Simulation summary

PET-OMat-S (machine-learned potential) gives SbRhF6 (R-3) a minimum optical phonon frequency ω_min at the Γ point (imaginary modes negative) of 76.04 cm-1.
r2SCAN+rVV10 shifted to the HSE06 gap predicts that TlHgAsS3 (Cmce) has a refractive index along the a axis at 589 nm of 2.98, an index of refraction for b-polarized light (589 nm) of 3.07 and a refractive index for 589 nm light polarised parallel to the c-axis of 3.01.
r2SCAN gives V₃PtB₄ (Pmmm) a Pt magnetic moment of 0.19 Bohr magnetons.
r2SCAN predicts that ZrCoRuSi₂ (I4̄m2) has a real part ε1 of the complex permittivity for 633 nm light of -0.82 and an ε″(633 nm) of 17.
r2SCAN+U+rVV10 gives LiMnH4P4O14 (P-1) a TMF of 6.7 K, a Weiss constant θ of -6.5 K, a magnon bandwidth W of 0.87 meV, a highest magnon speed of 0.69 km s⁻¹ and a minimum magnon velocity v_min of 0.01 km s⁻¹.
r2SCAN predicts that cubic BaZrO₃ (Pm3̄m) (on the r2SCAN+D4 structure) (remark: of the electrons alone, at long wavelengths) has a refraction index of 2.12 and an optical birefringence of 0.000.
r2SCAN+rVV10 shifted to the HSE06 gap gives Cd2GeSiAs4 (I-4) a calculated absorption threshold measured from the band-gap energy of 0.24 eV, a direct absorption onset at α = 10 μm⁻¹ of 2.13 eV, an α_direct at λ = 589 nm of 9.2 per μm and an ideal solar cell efficiency η (thickness L = 0.5 μm, direct absorption) of 26.5 %.
HISS predicts that the Ca_Sc× defect in CaSc₂In₉ (P4/mmm) (24-atom cell) has a DOS within ~0.4 eV of EF of 0.380 states/eV per atom.
r2SCAN gives Pt₃Cu₂Au (P3̄m1) a density of states at the Fermi energy of 0.43 per eV per atom.
rev-vdW-DF2 predicts that antifluorite K2Se (Fm-3m) has a unit-cell parameter a of 7.649 angstrom. In experiments on K2Se (Fm-3m), a = 7.692 Å (antifluorite).
r2SCAN gives Nb₆InBi (Pm3̄) a calculated band gap Eg of 0.00 eV.
r2SCAN+rVV10 gives a hexagonal PrBr₃(101̄0)/cubic GaAs(110) junction, lattice match 3 an ideal work of separation (W_sep) of 0.184 J m⁻², a shortest film–substrate distance of 2.68 angstrom and an interface dipole of -0.0990 eV.
r2SCAN+U predicts that V(SO4)2 (P1) has a spin splitting between the valence band edges of 0.78 eV and an opposite-spin CBM relative to the overall CBM of 0.91 eV.
r2SCAN gives ScAgTe₂ (P4̄2₁m) a formation energy from the elements of -0.93 eV per atom.
r2SCAN predicts that UMnC₂ (P4/nmm) has a compression modulus of 142 GPa.
r2SCAN gives Na₂Pu₂O₇ (C2/m) an E above hull of 0.0 meV atom⁻¹, an E_coh per atom of 5.19 eV per atom, a density of 6.86 g/cm³ and a DFT+SOC formation energy of -2.667 eV per atom.